| Compound | Symmetry | Functional | Magnetic moment [μB/formula unit] |
|---|---|---|---|
| MgAuIn | P-62m | r²SCAN | 0.00 |